With r2SCAN+rVV10 shifted to the HSE06 gap, we obtain for Cl$_{6}$KTl$_{2}$Tm in R$\bar{3}$ a refractive index at 589 nm (E ⊥ c) of 1.85 and a c-axis refractive index at 589 nm of 1.84.

Calculations on C10H10BiN11 in Cmc21 with r2SCAN+rVV10 yield an energy above the hull (EAH) of 345 meV/atom, a cohesive energy per atom of 4.70 eV per atom, a density of 2.30 g/cm3 and a spin-orbit-corrected formation energy per atom of 0.177 eV per atom.

With r2SCAN+rVV10, we obtain for NaMg<sub>2</sub>(SO<sub>3</sub>)<sub>2</sub>(OH)·H<sub>2</sub>O in P-1 an average on-site IFC (Na) of 41 N/m, an average on-site IFC (Mg) of 172 N/m, an average on-site IFC (H) of 265 N/m, an average on-site IFC (S) of 735 N/m and an average on-site IFC (O) of 344 N/m.

With r2SCAN with spin–orbit coupling, we obtain for CdIn2Se4 in I-42m an intrinsic Seebeck coefficient at 600 K of -679 μV/K and an intrinsic Seebeck coefficient at 900 K of -449 μV/K.

Calculations on SrHg2In2 in I4/mmm with r2SCAN meta-GGA yield a superconducting gap Δ of 0.15 meV, a London magnetic penetration depth of 43 nm, a coherence length ξ of 870 nm, a γ (with electron-phonon mass enhancement) of 7.1 mJ/(K² mol of formula units), a total density of states at E<sub>F</sub> (spin up + spin down) of 0.37 per eV per atom and a Drude plasma energy of 5.8 eV.

With r2SCAN+U+rVV10, we obtain for Cl<sub>3</sub>CuFRb<sub>2</sub> in Amm2 a volume per atom of 27 Å³ per atom.

Calculations on strontium ytterbium oxide (SrYb<sub>2</sub>O<sub>4</sub>) in Pnma with r2SCAN meta-GGA yield a N<sub>V</sub> (300 K) of 8.3e+19 per cm³, an energy offset ΔE to the next same-spin valence band of 0.00 eV and a depth of the opposite-spin valence-band top below the VBM of 0.51 eV.

With r2SCAN meta-GGA, we obtain for yttrium ruthenium iridium boride (Y<sub>2</sub>Ru<sub>2</sub>Ir<sub>3</sub>B<sub>4</sub>) in Fmmm a DOS at E<sub>F</sub> of 0.53 per eV per atom.

With r2SCAN+rVV10 shifted to the HSE06 gap, we obtain for C<sub>23</sub>H<sub>14</sub>N<sub>2</sub> in P2<sub>1</sub> a static refractive index n(0) of 2.11, an optical dielectric constant of 4.43, a n(589 nm) of 2.36, a birefringence in the long-wavelength limit of 0.805, a Δn at 589 nm of 1.221 and a direct absorption onset at α = 1 μm⁻¹ of 2.62 eV.

Calculations on Na<sub>2</sub>HgBi intermetallic in Cmcm (same cell size and shape as Na<sub>2</sub>AuBi) with HSE06 hybrid DFT yield a theoretical E<sub>g</sub> of 0.0 eV.

Calculations on the point defect C<sub>O</sub> in a-Sn<sub>0.3333</sub>O<sub>0.6667</sub> (site-averaged) with HSE06 hybrid DFT (remark: this method missed its lab check; a learned potential made the glass; only 1 of 6 sites gave a value) yield a vertical level position in the gap measured from E<sub>V</sub>, charge change +1 to +2 of 0.84 eV and an E<sub>c</sub> − E<sub>vert</sub>(+1→+2) of 1.54 eV.

With DFT (PBEsol), we obtain for V<sub>2</sub>Pb intermetallic in I4/mmm a lowest Γ-point phonon frequency excluding acoustic modes (imaginary reported as negative) of 144.7 cm^-1.

With r2SCAN+rVV10, we obtain for a-Hf<sub>0.6</sub>Y<sub>0.4</sub>O<sub>0.86</sub>N<sub>0.62</sub> (remark: a learned potential made the glass) a density of 7.896 g/cm3, a Young's modulus of 125.495 GPa, a mean cationic coordination number ⟨CN⟩ of 5.788, an average bond distance of 2.209 angstrom and a ΔE<sub>f</sub> of -2.875 eV per atom.

Calculations on C9H12LiNO3 in #2 with r2SCAN+rVV10 yield an effective mass of holes at 11° to the ac-plane normal of 3.0 m_0 and an effective mass of holes at 5° to the a-axis of 19 m_0.

With r2SCAN+rVV10, we obtain for lanthanum palladium antimonide (La<sub>3</sub>Pd<sub>2</sub>Sb<sub>4</sub>) in C2/m a CIELAB lightness of 74, a colour parameter a* of 0.00, a CIELAB b* of 3 and a CIELAB chroma of 3.

Calculations on Mo3Co3Ag in R3m (at 8 GPa) with DFT (PBEsol) yield a D(E) averaged from about 0.2 eV below to about 0.2 eV above E<sub>F</sub> of 1.056 states/eV per atom, a spin polarization near E<sub>F</sub> of -2.52 % and a largest local magnetic moment (spin contribution) of 0.729 μB.